{"compound": "Co5IrGa6", "space_group": "No. 65", "method": "DFT-r2SCAN", "bulk modulus K [GPa]": 189}
{"compound": "Co3NiB4", "space_group": "Pm", "method": "DFT-PBEsol", "bulk modulus K [GPa]": 317}
{"compound": "Nb2MoB2", "space_group": "P4/mbm", "method": "DFT-PBEsol", "bulk modulus K [GPa]": 280}
{"compound": "Al3NPAs", "space_group": "Imm2", "method": "DFT-PBEsol", "bulk modulus K [GPa]": 102}